Calculated properties

* SrPb4Se2S3 (Immm): r2SCAN+rVV10+SOC ΔH_mix relative to SrPb4Se5 (Immm) and SrPb4S5 (Immm) 15.85 meV/atom